DFT results

When cubic rubidium silver calcium fluoride RbAg3Ca4F12 [Im-3, No. 204] is calculated with r²SCAN shifted to the HSE06 gap, the E_onset (direct absorption, α = 10/μm) is 7.59 eV, the direct optical absorption coefficient α at λ = 589 nm is 0.00 per μm and the ideal PCE at 0.5 μm absorber thickness (direct transitions only) is 0.0 %. When orthorhombic Co3OF5 [Amm2, No. 38] is calculated with r²SCAN+U shifted to the HSE06 gap, the E_onset (direct absorption, α = 10/μm) is 3.11 eV and the direct optical absorption coefficient α at λ = 589 nm is 0.00 per μm. When cubic thallium uranium fluoride TlUF6 [Fm-3m, No. 225] is calculated with r²SCAN+U shifted to the HSE06 gap, the E_onset (direct absorption, α = 10/μm) is 5.44 eV, the direct optical absorption coefficient α at λ = 589 nm is 0.00 per μm and the ideal PCE at 0.5 μm absorber thickness (direct transitions only) is 0.0 %. We ran r²SCAN+rVV10 shifted to the HSE06 gap on triclinic (C6H6O2)(C10H2N4) [P-1, No. 2] and found that its E_onset (direct absorption, α = 10/μm) is 1.76 eV and its ideal PCE at 0.5 μm absorber thickness (direct transitions only) is 14.6 %. When Mn3B7O13Br [F-43c] is calculated with r²SCAN+U shifted to the HSE06 gap, the E_onset (direct absorption, α = 10/μm) is 6.75 eV, the direct optical absorption coefficient α at λ = 589 nm is 0.00 per μm and the ideal PCE at 0.5 μm absorber thickness (direct transitions only) is 0.0 %. We ran r²SCAN+U shifted to the HSE06 gap on cubic cesium zinc manganese fluoride Cs2ZnMnF6 [Fm-3m, No. 225] and found that its E_onset (direct absorption, α = 10/μm) is 7.26 eV, its direct optical absorption coefficient α at λ = 589 nm is 0.00 per μm and its ideal PCE at 0.5 μm absorber thickness (direct transitions only) is 0.0 %. When Na6O(SeO4)2 [Fm-3m] is calculated with r²SCAN shifted to the HSE06 gap, the E_onset (direct absorption, α = 10/μm) is 6.20 eV, the direct optical absorption coefficient α at λ = 589 nm is 0.00 per μm and the ideal PCE at 0.5 μm absorber thickness (direct transitions only) is 1.8 %. We ran r²SCAN shifted to the HSE06 gap on LiSrLaTeO6 [F-43m] and found that its E_onset (direct absorption, α = 10/μm) is 5.85 eV, its direct optical absorption coefficient α at λ = 589 nm is 0.00 per μm and its ideal PCE at 0.5 μm absorber thickness (direct transitions only) is 0.0 %. When cubic barium lutetium zinc oxide Ba3Lu2Zn5O11 [F-43m, No. 216] is calculated with r²SCAN shifted to the HSE06 gap, the E_onset (direct absorption, α = 10/μm) is 4.99 eV, the direct optical absorption coefficient α at λ = 589 nm is 0.00 per μm and the ideal PCE at 0.5 μm absorber thickness (direct transitions only) is 0.0 %. When triclinic Ag3(AsF6)F6 [P-1, No. 2] is calculated with r²SCAN shifted to the HSE06 gap, the E_onset (direct absorption, α = 10/μm) is 1.70 eV and the ideal PCE at 0.5 μm absorber thickness (direct transitions only) is 26.9 %.